Computed values

At the DFT (r2SCAN) level, UNiSb2 (space group P4/nmm, tetragonal) shows an energy above hull of 30 meV/atom, a cohesive energy of 4.34 eV/atom, a states at Fermi level of 0.66 per eV per atom, an unenhanced Sommerfeld coefficient of 6.24 mJ/(mol K²), a density of 10.03 g/cm³ and a formation energy with spin-orbit coupling of -0.531 eV/atom. According to DFT (r2SCAN), La15Rh5Cd2 (space group R3m, rhombohedral) has an energy above hull of 0.0 meV/atom, a cohesive energy of 4.54 eV/atom, a states at Fermi level of 0.96 per eV per atom, an unenhanced Sommerfeld coefficient of 49.7 mJ/(mol K²) and a density of 7.10 g/cm³.